wurtzite InP (space group P63mc) by Vashishta (force field) → unit cell volume (Z = 2) 103.4 Å³, volume per atom 25.84 Å³
ZnNiO$_{2}$ (space group Pmmm) by r2SCAN meta-GGA → unit cell volume 37.45 Å³, number of formula units Z 1
MnNiP2S6 (space group C2) by rev-vdW-DF2 → unit cell volume 379.5 Å³, number of formula units Z 2
Au2Al (space group Fm-3m) by EAM (force field) → unit cell volume (Z = 4) 224.5 Å³
Rb$_{4}$Ge(P$_{2}$S$_{6}$)$_{2}$ (space group C2/c) by HSE06 hybrid DFT → unit cell volume (84 atoms) 2531 Å³, volume per atom 30.13 Å³
HfRuP$_{8}$ (space group P$\bar{3}$1c) by r2SCAN meta-GGA → unit cell volume 333.0 Å³, number of atoms in the cell 20
MgPdCl$_{4}$ (space group P$\bar{1}$) by r2SCAN meta-GGA → unit cell volume 133.3 Å³, number of atoms in the cell 6
Zr4CuIn3 (space group P4/mmm) by DFT (PBEsol) → unit cell volume 160.4 Å³, number of atoms in the cell 8
In$_{3}$B$_{4}$ (space group P$\bar{3}$m1) by r2SCAN meta-GGA → unit cell volume (63 atoms) 1009 Å³
cubic sodium tantalate by DFT-LDA → unit cell volume 60.42 Å³, number of formula units Z 1
SnGe$_{2}$Pb$_{2}$ (space group Cm) by r2SCAN meta-GGA → unit cell volume 644.0 Å³, number of atoms in the cell 20, volume per atom 32.20 Å³
YAlSi (space group Cmcm) by vdW-DF-cx → unit cell volume (12 atoms) 245.4 Å³, volume per atom 20.45 Å³
AgAlO2 (space group P63/mmc) by HSE06 hybrid DFT → unit cell volume 88.30 Å³, number of formula units Z 2
bromine (Br) (space group R$\bar{3}$m) by r2SCAN+D3 → unit cell volume (hexagonal axes) 81.63 Å³, number of atoms in the cell 3
ScTlSe$_{2}$ (space group R$\bar{3}$m) by PET-OMat-S (machine-learned potential) → unit cell volume (hexagonal axes, 12 atoms) 318.9 Å³, volume per atom 26.58 Å³
BaCaPH (space group P6$_{3}$mc) by r2SCAN meta-GGA → unit cell volume (Z = 2) 215.1 Å³